{"compound": "EuIn2As2", "space_group": "P6_3/mmc", "method": "RPBE", "cell volume (Z = 2) [Å³]": 297.1}
{"compound": "Fe3Co2Pd", "space_group": "Cmmm", "method": "MACE-MPA-0 (machine-learned potential)", "remark": "doubtful: it relaxed to a cell whose proportions differ from the given one's by over 8%", "cell volume [Å³]": 150.0, "number of formula units Z": 2}
{"compound": "NaYSSe", "space_group": "R3m", "method": "HSE06", "cell volume (hexagonal axes, Z = 3) [Å³]": 288.7, "volume per atom [Å³]": 24.06}
{"compound": "tetragonal InTe", "space_group": "I4/mcm", "method": "LAK", "cell volume (Z = 8) [Å³]": 598.0}
{"compound": "Y3ScIr4", "space_group": "P4/mmm", "method": "vdW-DF3-opt2", "cell volume [Å³]": 150.7, "number of formula units Z": 1}
{"compound": "CsLaTl2I6", "space_group": "R3", "method": "PBEsol", "cell volume (hexagonal axes, Z = 3) [Å³]": 1475}
{"compound": "LiAsH6", "space_group": "R-3", "method": "PET-MAD-S 1.6+D3(BJ) (machine-learned potential)", "cell volume (hexagonal axes) [Å³]": 210.8, "number of atoms in the cell": 24, "volume per atom [Å³]": 8.785}
{"compound": "SnGeTe2", "space_group": "Pm", "method": "revPBE", "cell volume [Å³]": 128.6, "number of formula units Z": 1, "volume per atom [Å³]": 32.16}
{"compound": "KSnS4", "space_group": "P2_1/c", "method": "r²SCAN+rVV10", "cell volume (Z = 8) [Å³]": 1280}
{"compound": "Sr2ZnNP", "space_group": "P2_1/m", "method": "mBEEF", "cell volume [Å³]": 220.7, "number of atoms in the cell": 10}
{"compound": "BiSbTe3", "space_group": "R3m", "method": "MS-PBEl", "remark": "doubtful: it relaxed to a cell whose proportions differ from the given one's by over 8%", "cell volume (hexagonal axes) [Å³]": 474.5, "number of formula units Z": 3}
{"compound": "LaRuCuGa3", "space_group": "P-6m2", "method": "r²SCAN", "cell volume [Å³]": 105.8, "number of atoms in the cell": 6}